Formula  Symmetry  Case  Functional  Magnetization M [μ_B/atom]
ZnV2O4  I41/a  -  r2SCAN+U  0.0
Fe2Ga5  P4/mbm, tetragonal  -  r2SCAN meta-GGA  0.0
K2NaCr3H12  C2/c  -  r2SCAN meta-GGA  0.0
CoMn4  I4/mmm, tetragonal  -  r2SCAN meta-GGA  0.0
SbSnTi6  Pm-3, cubic  -  r2SCAN meta-GGA  0.8
AsDy2O8V  I-4m2, tetragonal  superlattice with a 1 + 1 repeat  TASK  0.8
CoNiRuV  Pmmm, orthorhombic  -  DFT (PBEsol)  0.2
AgNp3Rb2S8  P1, triclinic  -  r2SCAN+rVV10  0.6
FeNiTi2  P4/mmm, tetragonal  -  r2SCAN meta-GGA  0.1
C2MnO6Rb  P-1, triclinic  -  r2SCAN+U  0.0
Na2NpO4  Pbam, orthorhombic  -  r2SCAN+U  0.0
Th10Sn3O26  P2/c  -  HSE06 hybrid DFT  0.0
Cs2RuBr2F4  Fmmm  -  r2SCAN+rVV10  0.0
CoPd2Sn  F-43m, cubic  -  HSE06 hybrid DFT  0.5
EuGaRh  P4/nmm, tetragonal  -  PBEsol+SOC  2.3
NaInO2  R-3m  -  r2SCAN meta-GGA  0.0